MoMg₂O₅ (space group Cmcm, orthorhombic)
functional: r2SCAN
hole effective mass (harmonic mean over directions): 1.754 m0

RuCuO₄ (space group Pnc2, orthorhombic), (010) surface
functional: r2SCAN
γ_surf: 0.85 J/m2

C₁₁H₉AgClN₃S (space group P1̄, triclinic)
functional: r2SCAN+rVV10
E_form: -0.01 eV/atom

Al₅CoTi₂ (space group C2/m, monoclinic)
functional: PBEsol
mean density of states in a window of roughly ±0.2 eV centred on E_F: 0.648 states/eV per atom
isotropic shear modulus μ (Hill approximation): 61.71 GPa
Young's modulus (Voigt–Reuss–Hill average): 158.3 GPa
Poisson's ratio ν_H in the Hill approximation: 0.282
aggregate compressional wave velocity V_P: 7.083 km/s
polycrystalline shear wave velocity: 3.901 km/s

Mn4SiO4(TeO3)Cl2 (space group P21/m)
functional: r2SCAN+U+rVV10
exfoliation energy: 48.5 meV/Å^2
layer exfoliation energy (ΔE_exf): 57 meV/atom
E_exf (unrelaxed layer): 60.7 meV/Å^2
ionisation energy of the monolayer: 6.96 eV

Sc₄InC₂Bi (space group P6̄m2, hexagonal)
functional: r2SCAN
density of states at the Fermi level with spin-orbit coupling: 0.40 per eV per atom

CoK₂Cl₂F₂ (space group C2/m, monoclinic)
functional: r2SCAN+U
3p-projected electron count per K site in the occupied bands: 6.0
K 3p-band center vs. VBM (occupied states): -11.54 eV
3d-projected electron count per Co site in the occupied bands: 7.2
Co 3d-band center vs. VBM (occupied states): -2.50 eV
3p-projected electron count per Cl site in the occupied bands: 5.7
Cl 3p-band center vs. VBM (occupied states): -1.90 eV

AlLiH₄ (space group P2₁2₁2, orthorhombic), (001) surface
functional: r2SCAN
γ_surf: 0.49 J/m2

ZrTaGa (space group P4/nmm)
functional: r2SCAN
remark: elastically unstable
density ρ: 9.98 g/cm^3

Au2Sn (space group I4/mmm)
functional: r2SCAN
5d-projected local density of states at the Fermi level per eV per gold atom: 0.076
5s-projected local density of states at the Fermi level per eV per tin atom: 0.10
5p-projected local density of states at the Fermi level per eV per tin atom: 0.36

ZrAg₂CaF₈ (space group I4̄, tetragonal)
functional: r2SCAN
electron effective mass: 0.66 m0

wurtzite AlN, Cr at an interstitial site
functional: r2SCAN with HSE06 band edges
unpaired-spin count for q = +3: 3
unpaired-spin count for q = +2: 2
unpaired-spin count for q = +1: 1
unpaired-spin count for q = 0: 0.00

w-BN (space group P6₃mc, hexagonal), [11̄00]–[112̄0] shear strain: +3.38%
functional: r2SCAN+D4
static k value: 6.8
experiment: unstrained BN (phase not stated): static permittivity 4.2 (ceramic, 298 K, at 1 MHz)

C₁₅H₁₁BrN₂O (space group P1̄, triclinic)
functional: r2SCAN+rVV10
E_above_hull: 223 meV/atom
cohesive energy per atom: 5.25 eV/atom
density ρ: 1.66 g/cm^3

C₁₂H₈Cl₅NO (space group P1̄, triclinic)
functional: r2SCAN+rVV10
atomic volume: 12.2 A^3/atom

CsCl-type HgCa (space group Pm3̄m, cubic)
functional: PBEsol + spin-orbit coupling
electron-phonon coupling parameter λ_ep: 0.40
share of the total EPC constant due to the three lowest-frequency phonon branches: 77 %
SC transition temperature (Tc): 0.14 K
T_c (anisotropic): 0.20 K
McMillan T_c: 0.16 K
critical temperature T_c estimated with the Allen–Dynes equation: 0.16 K
experiment: superconducting temperature 1.6 K (B2 (CsCl type))

ordered YAlGe₀.₅Si₀.₅ (space group Amm2, orthorhombic)
functional: r2SCAN
remark: metallic, and in good metals electrons carry most of the heat
K/G: 1.39
longitudinal acoustic velocity: 6.20 km/s
S-wave velocity V_S: 3.76 km/s
average sound velocity: 4.15 km/s
Debye temperature: 456 K
κ_ph,min: 1.0 W/(m K)

InCaGe (space group C2/m, monoclinic)
functional: r2SCAN
reflectance at 450 nm: 58 %
reflectance at 550 nm: 57 %
reflectance at 633 nm: 59 %
reflectance at 650 nm: 58 %

MgH₂Se₂O₆ (space group P2₁/c, monoclinic), electrons in the conduction band
functional: HSE06 + spin-orbit coupling
highest power factor normalised by the relaxation time at 300 K: 6.1 ×10¹⁰ W/(m K² s)
highest power factor normalised by the relaxation time at 600 K: 15 ×10¹⁰ W/(m K² s)
highest power factor normalised by the relaxation time at 900 K: 22 ×10¹⁰ W/(m K² s)

NbO₂ (space group P2₁/c, monoclinic)
functional: r2SCAN
temperature derivative of the valence band maximum energy at 300 K without thermal expansion: 0.23 meV/K
fixed-lattice zero-point renormalisation of the valence band edge: 125 meV
valence band edge shift at 300 K (fixed lattice): 158 meV

NpLi₂NaBr₈ (space group P1̄, triclinic)
functional: r2SCAN+U
abs(m_spin) on Np (SOC): 2.37 μB

NpBaNa₂Cl₈ (space group P2/m, monoclinic)
functional: r2SCAN+rVV10
magnetic moment: 0.25 μB/atom

Hf2Mo2C3 (space group C2/m)
functional: PET-OMat-S (machine-learned potential)
atomic volume: 12.9 A^3/atom

CaNi₃C₄O₁₂ (space group R32, rhombohedral)
functional: HSE06
max abs(m) in Ni atomic spheres: 1.74 μB

Cs₂GeF₆ (space group Fm3̄m, cubic)
functional: r2SCAN shifted to the HSE06 gap
long-wavelength refractive index: 1.44
electronic dielectric constant: 2.07
index of refraction n for 589 nm light: 1.44
Abbe number (ν_d): 98
photon energy at which the direct absorption coefficient reaches 1 μm⁻¹: 9.16 eV
theoretical energy difference ΔE (absorption onset minus band gap): 0.41 eV

breyite (CaSiO₃) (space group P1̄, triclinic), substitutional Bi on the Si site (site 1 of 3), site fraction 1/6
functional: LDA
total spin magnetic moment of the cell: 1 μB
largest atomic spin magnetic moment: 0.241 μB

Bi₄Si₃Se₁₂ (space group I4̄3d, cubic), (411) surface
functional: r2SCAN
γ_surf: 0.12 J/m2

PbSn₃Au₂Sr₃ (space group P1, triclinic), ordered, space group Cm, 67% unlike pairs
functional: PBEsol
lattice parameter a: 4.874 Å
b: 6.244 Å
lattice parameter c: 9.403 Å
density ρ: 7.953 g/cm^3
average nearest-neighbor distance ⟨d_NN⟩: 2.940 Å

MoCaO₄ (space group C2/m, monoclinic), Ca 2p3/2
functional: HSE06
core-electron binding energy (CEBE) measured from the VB top: 342.48 eV

In3AlAs2Sb2 (space group P3m1), at 2 GPa
functional: r2SCAN
remark: without LO-TO splitting
highest optical phonon frequency at Γ: 348 cm^-1

BaCuCO₃F₂ (space group Pbcm, orthorhombic)
functional: r2SCAN shifted to the HSE06 gap
photon energy at which the direct absorption coefficient reaches 1 μm⁻¹: 4.00 eV
theoretical energy difference ΔE (absorption onset minus band gap): 0.01 eV
589 nm absorption coefficient due to k-conserving transitions: 0.00 per μm
maximum theoretical PV efficiency for a 0.5-micrometer-thick absorber (direct absorption only): 0.0 %

C₁₃H₉Cl₂N₅O₂S (space group P1̄, triclinic)
functional: HSE06
theoretical bandgap: 4.52 eV